Computed values

[PBEsol] NaCl-type KH(110) surface, 11.9 Å thick film: film thickness measured between the outermost atomic centers = 9.748 angstrom, minimum nearest-neighbour distance = 2.676 angstrom